According to DFT (LDA), As2Ga5P3 (I-4m2, tetragonal) has a unit cell volume of 410.9 Å³ and a number of formula units Z of 2.
According to PET-OMAD-S (machine-learned potential), AsGaIn2N2 (P3m1, trigonal) has a unit cell volume (6 atoms) of 105.2 Å³.
According to EAM (force field), Ta3W2Zr (P4/mmm, tetragonal) has a unit cell volume (6 atoms) of 106.2 Å³ and a volume per atom of 17.70 Å³.
According to DFT-PBE, MgAs2O6 (P-31m) has a unit cell volume of 93.69 Å³ and a number of atoms in the cell of 9.